Calculated properties

C13H19NO7 (P21) | HSE06 hybrid DFT | calculated least direct gap 4.65 eV | calculated band gap with spin-orbit coupling 4.65 eV